According to r²SCAN with HSE06 band edges, LaSi on Si(001), with segregated S (remark: this method failed its lab check) has an Ec − EF at the interface of 0.25 eV and an EF − Ev at the interface of 0.86 eV. According to r²SCAN with HSE06 band edges, the Dy–GaN (10-10) interface (remark: this method failed its lab check; 4f levels left out) has an Ec − EF at the interface of 0.61 eV and an EF − Ev at the interface of 2.54 eV. At the r²SCAN+rVV10 with HSE06 band edges level, PdTe2 (0001)/Dy2O3 (110) (remark: this method failed a lab check: a barrier's change between two metals on one substrate; 4f levels left out) shows an Ec − EF at the interface of 3.14 eV and an EF − Ev at the interface of 2.35 eV. At the r²SCAN+rVV10 with HSE06 band edges level, single-layer WSSe (Se side down) contacted by Ti3C2Cl2 (remark: this method failed a lab check: a barrier's change between two contacts, against spectra) shows an Ec − EF at the interface of 1.326 eV and an EF − Ev at the interface of 0.604 eV. According to r²SCAN+rVV10 with HSE06 band edges, single-layer MoSe2 contacted by TaC (100) (remark: this method failed a lab check: a barrier's change between two contacts, against spectra) has an Ec − EF at the interface of 0.309 eV and an EF − Ev at the interface of 1.496 eV. At the r²SCAN+rVV10 with HSE06 band edges level, P-62m Yb3Si5(10-10) on R-3c Al2O3(0001) (remark: this method failed a lab check: a barrier's change between two metals on one substrate) shows an Ec − EF at the interface of 3.02 eV and an EF − Ev at the interface of 5.17 eV. At the r²SCAN with HSE06 band edges level, ZrNi2Si2 on CdS(000-1) (remark: this method failed its lab check) shows an Ec − EF at the interface of 0.34 eV and an EF − Ev at the interface of 1.82 eV. According to r²SCAN+rVV10 with HSE06 band edges, Pm-3m HfRu(110) on R-3m CaCN2(01-12) (remark: this method failed a lab check: a barrier's change between two metals on one substrate) has an Ec − EF at the interface of 1.71 eV and an EF − Ev at the interface of 3.15 eV.